First-principles data

crystal, space group, functional, result, expt.
Ga2SeS, Pnma, r2SCAN+rVV10, shear modulus 20 GPa; Young's modulus 51 GPa, -
PdMo3Ti4, Pmmm, r2SCAN, shear modulus 50.0 GPa; Young's modulus 137 GPa; Poisson ratio 0.37; density 7.79 g/cm³; hydrostatic bulk modulus 180 GPa; universal anisotropy index 0.37, -
MnFeSiO4, Pnma, r2SCAN+U, shear modulus 50.7 GPa; Young's modulus 135 GPa; Poisson ratio 0.33; density 4.27 g/cm³; hydrostatic bulk modulus 133 GPa; universal anisotropy index 0.60, "density = 4.249 g/cm³ (olivine, 298 K, X-ray diffraction)"
TiVMo, Imma, r2SCAN, shear modulus 52.1 GPa; Young's modulus 143 GPa; Poisson ratio 0.37; density 6.87 g/cm³; hydrostatic bulk modulus 182 GPa; universal anisotropy index 0.19, -
InPdNiSc, F-43m, r2SCAN, shear modulus 48.0 GPa; Young's modulus 128 GPa; Poisson ratio 0.34; density 8.26 g/cm³; hydrostatic bulk modulus 132 GPa; universal anisotropy index 1.0, -
InMg8, I4/mmm, r2SCAN, shear modulus 23.8 GPa; Young's modulus 60.1 GPa; Poisson ratio 0.26; density 2.54 g/cm³; hydrostatic bulk modulus 41.7 GPa; universal anisotropy index 0.16, -
RhAg7, Fm-3m, r2SCAN, shear modulus 33 GPa; Young's modulus 92 GPa, -
La2Au4GaAl3, P-4m2, r2SCAN, shear modulus 39.8 GPa; Young's modulus 106 GPa; Poisson ratio 0.33; density 9.71 g/cm³; hydrostatic bulk modulus 103 GPa; universal anisotropy index 0.40, -
Co2Cr3N, P4132, r2SCAN, shear modulus 108 GPa; Young's modulus 268 GPa; Poisson ratio 0.25; density 7.34 g/cm³; hydrostatic bulk modulus 176 GPa; universal anisotropy index 0.14, -
GaIrY2, P21/m, r2SCAN, shear modulus 21 GPa; Young's modulus 59 GPa, -
Ba2ZrO4, Pbam, r2SCAN, shear modulus 44.2 GPa; Young's modulus 116 GPa; Poisson ratio 0.32; density 6.00 g/cm³; hydrostatic bulk modulus 105 GPa; universal anisotropy index 0.91, -
brownmillerite In2Sr2O5, Ima2, r2SCAN, shear modulus 46.0 GPa; Young's modulus 121 GPa; Poisson ratio 0.32; density 5.74 g/cm³; hydrostatic bulk modulus 110 GPa; universal anisotropy index 0.07, -